r²SCAN+U+rVV10 predicts that rhombohedral Mn2CrSbO6 (R3, #146) has a magnetic moment per formula unit of 0.00 μB.
mBEEF gives Hf2ZrVO8 (P-42m) (remark: another spin order may be lower) a total magnetic moment of 1.00 μB/formula unit.
r²SCAN+U gives monoclinic Li5Fe3Si2O10 (C2, #5) a magnetic moment of 5.0 μB/formula unit.
PBE+rVV10L predicts that hexagonal MnTe (P63/mmc, #194) has a magnetic moment per formula unit of 0.00 μB.